Computed values

Q: What does r2SCAN+rVV10 give for Tl4Y3BiS8 (R-3m)?
A: The principal component of the electric field gradient at the yttrium site is 1.75 ×10²¹ V/m², the electric field gradient asymmetry η at the yttrium nucleus is 0.37, the principal component of the electric field gradient at the bismuth site is -3.99 ×10²¹ V/m², the electric field gradient asymmetry η at the bismuth nucleus is 0.00, the Bi quadrupolar coupling magnitude is 40.8 MHz and the highest ν_NQR(Bi) is 6.79 MHz.

Q: What does r²SCAN give for SrPt2B2C (I4/mmm)?
A: The principal component of the electric field gradient at the strontium site is 3.99 ×10²¹ V/m², the electric field gradient asymmetry η at the strontium nucleus is 0.00, the Sr quadrupolar coupling magnitude is 29.4 MHz, the highest ν_NQR(Sr) is 4.90 MHz and the electric field gradient asymmetry η at the boron nucleus is 0.00.

Task: estimate the r²SCAN result for K2Na2Eu4Ta2O13 (C2/c).
Answer: principal component of the electric field gradient at the potassium site 1.44 ×10²¹ V/m², electric field gradient asymmetry η at the potassium nucleus 0.63, K quadrupolar coupling magnitude 2.11 MHz, highest ν_NQR(K) 1.12 MHz, principal component of the electric field gradient at the sodium site 0.69 ×10²¹ V/m² and electric field gradient asymmetry η at the sodium nucleus 0.26

Task: estimate the r²SCAN result for La3Mg2Ge4 (C2/m).
Answer: principal component of the electric field gradient at the magnesium site 0.74 ×10²¹ V/m², electric field gradient asymmetry η at the magnesium nucleus 0.97, Mg quadrupolar coupling magnitude 3.56 MHz and highest ν_NQR(Mg) 0.947 MHz